Crystal; Space group; Functional; Remark; Total magnetic moment per formula unit [μB]
Cu2PuBr8; C2/m; r2SCAN+U+rVV10; -; 4.00
LiFe2Tl; P63/mmc; DFT (PBE); another spin order may be lower; 4.73
Mn2CrTiS6; R3; DFT (PBEsol); not the ground state; 5.98
L10 TiHg; P4/mmm; DFT-LDA; -; 0.00
Ba3NbAs3O; Pnma; r2SCAN meta-GGA; -; 0.00
KCu4AsTe; R3m; HSE06+D3; -; 0.00
TiNbO4; P-4m2; r2SCAN meta-GGA; another spin order may be lower; 1.00
CsMnCl4; R-3; PBE+U; -; 4.00
Ni7Pt2; P-62m; DFT (PBEsol); another spin order may be lower; 5.31
Mn3FeTa2N6; P21; r2SCAN meta-GGA; -; 0.00
GdAgGe; P-62m; r2SCAN meta-GGA; in its own antiferromagnetic order; 0.00
BaCaIr2O8; C2; r2SCAN meta-GGA; another spin order may be lower; 2.00
Au3GeP7; P21/m; r2SCAN meta-GGA; -; 0.00
ZrSnS3; Pnma; r2SCAN+rVV10; -; 0.00
Ba2MoF6; Cmce; r2SCAN+U; the magnetic order is undecided; 4.00
Hg3O; P42/ncm; r2SCAN+rVV10; -; 0.00
InS9; P-3; HSEsol; -; 0.00
ScOI; C2/m; HSE06+D3; -; 0.00
iron germanium telluride; P63/mmc; r2SCAN meta-GGA; the magnetic order is undecided; 7.07
Li5Co2H13; R-3; DFT (PBE); -; 0.00
CuFe2Cr3S8; R-3m; r2SCAN meta-GGA; -; 0.00
Ca2Cu(PO4)2; P-1; r2SCAN meta-GGA; -; 1.00
TaRuPd4; F-43m; r2SCAN meta-GGA; another spin order may be lower; 1.50
GaPO3; P21; r2SCAN meta-GGA; -; 0.00
Co3In2Bi2; C2/m; TPSS; another spin order may be lower; 3.15
TbNiIn2; Cmcm; DFT (PBE); 4f moments left out; 0.00
W5N8; P63/mmc; r2SCAN meta-GGA; -; 0.00
Ni8In2As; P4/mmm; DFT (PBE); -; 0.01
Ru3Pt3Ga; P-1; r2SCAN meta-GGA; -; 0.00
TcAl2; Fddd; r2SCAN meta-GGA; -; 0.79
Sr2CrSbO6; Fm-3m; r2SCAN+U; -; 0.00
ScMnCoSi2; P4/nmm; r2SCAN meta-GGA; the magnetic order is undecided; 2.13